{"compound": "GeOTi3", "space_group": "Cmcm", "method": "r2SCAN", "phonon energy ħω below which 50% of the resistivity ρ(77 K) arises [meV]": 19}